We ran SCAN on PtSe2 [P-3m1, trigonal] and found that its unit cell volume (Z = 1) is 68.64 Å³ and its volume per atom is 22.88 Å³.
We ran PBEsol on AlGa4Sb3As2 [R3m, rhombohedral] and found that its conventional cell volume (hexagonal axes) is 791.5 Å³ and its number of formula units Z is 3.
We ran r2SCAN on NaIn3Sb2Te2 [P-4m2, tetragonal] and found that its unit-cell volume (8 atoms) is 295.6 Å³ and its volume per atom is 36.95 Å³.
We ran PET-MAD-S 1.6+D3(BJ) (machine-learned potential) on CuAgCdGeSe2Te2 [P1, triclinic] and found that its conventional cell volume is 215.1 Å³ and its number of atoms in the cell is 8.
We ran r2SCAN on K2CS3 [C2/c, monoclinic] and found that its cell volume (Z = 4) is 776.4 Å³ and its volume per atom is 32.35 Å³.
When Pd4Cu5 [I4/mmm, tetragonal] is calculated with r²SCAN+D3(BJ), the volume of the unit cell is 231.6 Å³ and the number of formula units Z is 2.
When LaPt2Ni [P4/mmm, tetragonal] is calculated with LDA, the unit cell volume (4 atoms) is 66.77 Å³.
We ran RPBE on rock-salt AgCl and found that its unit-cell volume is 192.1 Å³, its number of atoms in the cell is 8 and its volume per atom is 24.02 Å³.
We ran BLYP on SnPbGe7Si [Cm] and found that its conventional cell volume is 570.2 Å³, its number of atoms in the cell is 20 and its volume per atom is 28.51 Å³.
When VMo3 [Immm, orthorhombic] is calculated with HSE06, the conventional cell volume is 118.1 Å³ and the number of formula units Z is 2.
We ran HSE06 on Lu4HfZrN6 [C2/m, monoclinic] and found that its unit cell volume (24 atoms) is 305.3 Å³.
When YZn2AlSi [Imm2, orthorhombic] is calculated with PBEsol, the conventional cell volume is 171.9 Å³, the number of atoms in the cell is 10 and the volume per atom is 17.19 Å³.
We ran PBE on AlBAs2 [P-4m2, tetragonal] and found that its cell volume (Z = 1) is 75.07 Å³.
When ThAuAl [F-43m, cubic] is calculated with r2SCAN, the cell volume (12 atoms) is 310.0 Å³.
We ran r2SCAN on SnGe8Pb3 [Pmm2, orthorhombic] and found that its unit cell volume (12 atoms) is 338.6 Å³.
When Al4As3Sb [Pmm2] is calculated with GFN1-xTB (tight binding), the cell volume V is 180.1 Å³ and the number of atoms in the cell is 8.